{"formula": "Cu4Dy4K2S9", "sg": "C2/m", "xc": "r²SCAN", "46 component of the elastic stiffness tensor in Voigt notation [GPa]": 0.2}
{"formula": "HgAg2GeSeS3", "sg": "Cm", "xc": "r²SCAN", "46 component of the elastic stiffness tensor in Voigt notation [GPa]": 0.4}
{"formula": "Au3RhMg2", "sg": "Pm", "xc": "r²SCAN", "46 component of the elastic stiffness tensor in Voigt notation [GPa]": -2.6}
{"formula": "CoNa2GeO4", "sg": "Pc", "xc": "r2SCAN+U", "46 component of the elastic stiffness tensor in Voigt notation [GPa]": 1.4}
{"formula": "Al2Fe7Y3", "sg": "R-3m", "xc": "r²SCAN", "11 component of the elastic stiffness tensor in Voigt notation [GPa]": 180, "12 component of the elastic stiffness tensor in Voigt notation [GPa]": 54.2, "13 component of the elastic stiffness tensor in Voigt notation [GPa]": 45.3, "33 component of the elastic stiffness tensor in Voigt notation [GPa]": 197, "44 component of the elastic stiffness tensor in Voigt notation [GPa]": 59.5, "14 component of the elastic stiffness tensor in Voigt notation [GPa]": 4.4}
{"formula": "C24H16HgMn2N4S6Sb2", "sg": "P-1", "xc": "r2SCAN+rVV10", "44 component of the elastic stiffness tensor in Voigt notation [GPa]": 8.5, "55 component of the elastic stiffness tensor in Voigt notation [GPa]": 6.5, "66 component of the elastic stiffness tensor in Voigt notation [GPa]": 10.9, "14 component of the elastic stiffness tensor in Voigt notation [GPa]": -2.3, "15 component of the elastic stiffness tensor in Voigt notation [GPa]": -1.7, "16 component of the elastic stiffness tensor in Voigt notation [GPa]": 3.0}
{"formula": "Rh4Zr3Si4", "sg": "Immm", "xc": "r²SCAN", "44 component of the elastic stiffness tensor in Voigt notation [GPa]": 94.3, "55 component of the elastic stiffness tensor in Voigt notation [GPa]": 102, "66 component of the elastic stiffness tensor in Voigt notation [GPa]": 118}
{"formula": "ZnBa2SbAs", "sg": "P2_1/m", "xc": "r2SCAN+rVV10", "46 component of the elastic stiffness tensor in Voigt notation [GPa]": -2.9}